Simulation summary

At the HSE level, orthorhombic TaRuS4 (Pmn21) shows a largest magnitude of the magnetisation integrated over one Ru-centred atomic sphere of 0.66 Bohr magnetons.
According to r2SCAN with HSE06 band edges, Mg on Al's site in Bi2Al4O9 (Pbam) (site 4e at 0 0 0.26, in the growth that favours it most) (remark: further charges may be stable) has an E_form (E_F at midgap) of 0.48 eV.
According to r²SCAN, orthorhombic Mn4Pd5Ag (Pmmm) has a PDOS(E_F) of manganese 3d orbitals per eV per atom of Mn of 0.096, a PDOS(E_F) of palladium 4d orbitals per eV per atom of Pd of 0.051 and a PDOS(E_F) of silver 4d orbitals per eV per atom of Ag of 0.038.
At the r²SCAN level, triclinic K2HgSi4O10 (P-1) shows a d_NN(Si–O) of 1.57 Å, a d_NN(Hg–O) of 2.11 Å and a d_NN(K–O) of 2.62 Å.